First-principles data

SnFe<sub>10</sub>Ba<sub>3</sub>O<sub>20</sub> (space group C2/m)
functional: r2SCAN+U
valence-band separation E<sub>v1</sub> − E<sub>v2</sub> within the VBM spin channel: 0.00 eV